DFT results

At the r2SCAN+rVV10 level, NaIrCl4 (space group C2/m) shows an atomisation energy per atom including spin-orbit effects of 3.37 eV per atom. At the r²SCAN level, trirutile-type MgTa2O6 shows an atomisation energy per atom including spin-orbit effects of 6.89 eV per atom. At the r2SCAN+rVV10 level, Rb2TaSCl5 (space group I4mm) shows an atomisation energy per atom including spin-orbit effects of 4.03 eV per atom. At the r2SCAN+rVV10 level, antifluorite K2PtCl6 shows an atomisation energy per atom including spin-orbit effects of 3.20 eV per atom. According to r²SCAN, ZnPtIrO6 (space group P-31c) has an atomisation energy per atom including spin-orbit effects of 4.17 eV per atom. At the r²SCAN level, Li2MgHfO4 (space group I-4m2) shows an atomisation energy per atom including spin-orbit effects of 5.77 eV per atom. According to r²SCAN, K2Hf(BO3)2 (space group R-3m) has an atomisation energy per atom including spin-orbit effects of 6.25 eV per atom.